Within r2SCAN meta-GGA, SrW4O12 in Im-3m is found to have a calculated E$_{gap}$ of 0.0 eV.